First-principles data

Ba2CrMoO6 (space group I4/mmm) | r²SCAN+U | heat of formation: -2.70 eV per atom